Simulation summary

We ran HSE06 on indium orthotantalate (InTaO4) (Cmmm, #65) and found that its electronic permittivity is 4.30, its refractive index is 2.07, its birefringence is 0.272, its reflectance below the gap is 0.122 and its electronic polarisability is 9.27 Å³ per formula unit.
When SnCdF6 (R-3, #148) is calculated with HSE06, the electronic permittivity is 2.13, the refractive index is 1.46, the birefringence is 0.016, the reflectance below the gap is 0.035 and the electronic polarisability is 7.84 Å³ per formula unit.